{"formula": "MAX-phase Ti2CGe", "xc": "LDA", "unit cell volume (Z = 2) [Å³]": 101.4, "volume per atom [Å³]": 12.67}
{"formula": "LiNbO3-type TiZnO3", "xc": "rigid-ion Morse (force field)", "conventional cell volume (hexagonal axes, 30 atoms) [Å³]": 303.5}
{"formula": "BaLa2S2F4", "sg": "I4/mmm", "xc": "r2SCAN", "unit cell volume (Z = 2) [Å³]": 345.2}
{"formula": "Co2V", "sg": "Immm", "xc": "PET-OMat-S (machine-learned potential)", "unit cell volume [Å³]": 68.12, "number of atoms in the cell": 6}
{"formula": "Pb3SnS4", "sg": "Cmmm", "xc": "PBEsol", "conventional cell volume [Å³]": 403.5, "number of formula units Z": 2}
{"formula": "Li3GeTeSe2", "sg": "P21/c", "xc": "r²SCAN+rVV10", "cell volume (Z = 4) [Å³]": 624.7}
{"formula": "InN", "sg": "P-6m2", "xc": "GFN1-xTB (tight binding)", "cell volume [Å³]": 30.53, "number of formula units Z": 1}
{"formula": "PdMn3C", "sg": "Pm-3m", "xc": "HISS", "remark": "not the ground state", "volume of the conventional unit cell [Å³]": 70.81, "number of atoms in the cell": 5, "volume per atom [Å³]": 14.16}
{"formula": "Ga4LaMg", "sg": "F-43m", "xc": "PBEsol", "volume of the unit cell (24 atoms) [Å³]": 482.9}
{"formula": "Ti2LaKO6", "sg": "Imm2", "xc": "r²SCAN+D3(BJ)", "conventional cell volume (20 atoms) [Å³]": 235.6}
{"formula": "Ni5Pt3Pd6Al2", "sg": "C2", "xc": "PBEsol", "cell volume [Å³]": 423.9, "number of formula units Z": 2, "volume per atom [Å³]": 13.25}
{"formula": "InMg5La6", "sg": "Cmmm", "xc": "r2SCAN", "volume of the conventional unit cell [Å³]": 752.6, "number of atoms in the cell": 24}
{"formula": "Lu2SiCl2", "sg": "R-3m", "xc": "r²SCAN+D4", "volume of the unit cell (hexagonal axes, Z = 3) [Å³]": 372.8}
{"formula": "SrSi2", "sg": "P-3m1", "xc": "PET-OMat-S (machine-learned potential)", "unit cell volume [Å³]": 70.76, "number of formula units Z": 1}
{"formula": "GaInHf4", "sg": "C2/m", "xc": "vdW-DF3-opt1", "conventional cell volume [Å³]": 242.7, "number of atoms in the cell": 12}
{"formula": "Na2Te", "sg": "Fm-3m", "xc": "PET-MAD (a learned potential that was trained on r²SCAN), at its own relaxed structure and not DFT's", "cell volume V (12 atoms) [Å³]": 383.6, "volume per atom [Å³]": 31.97}
{"formula": "Ti2LaKS6", "sg": "C2/m", "xc": "r2SCAN", "cell volume V [Å³]": 564.4, "number of atoms in the cell": 20}
{"formula": "ZrMo2CN2", "sg": "P3m1", "xc": "r²SCAN+SOC", "conventional cell volume (6 atoms) [Å³]": 65.35}
{"formula": "TaSbS5", "sg": "Cmcm", "xc": "MACE-MPA-0 (machine-learned potential)", "volume of the conventional unit cell [Å³]": 1003, "number of formula units Z": 4}
{"formula": "GePbCSn", "sg": "P3m1", "xc": "PBEsol", "unit cell volume (Z = 1) [Å³]": 88.56}
{"formula": "SnRu3Sc2", "sg": "Cmmm", "xc": "HSE06", "unit cell volume (Z = 2) [Å³]": 193.4}
{"formula": "InCa2", "sg": "Cmcm", "xc": "MACE-MPA-0 (machine-learned potential)", "remark": "doubtful: it relaxed to a cell whose proportions differ from the given one's by over 8%", "cell volume V (Z = 4) [Å³]": 388.4, "volume per atom [Å³]": 32.36}
{"formula": "Ni2PdZn8", "sg": "C2/m", "xc": "r2SCAN", "unit cell volume [Å³]": 286.4, "number of atoms in the cell": 22}
{"formula": "NbInO4", "sg": "Cmcm", "xc": "PET-OMAD-S (machine-learned potential)", "volume of the unit cell (24 atoms) [Å³]": 354.1, "volume per atom [Å³]": 14.76}